DFT results

When boron subarsenide (B6As) ([0001]–[11-20] shear strain: +1.5%) is calculated with MS2, the electron effective mass m* is 0.33 m₀.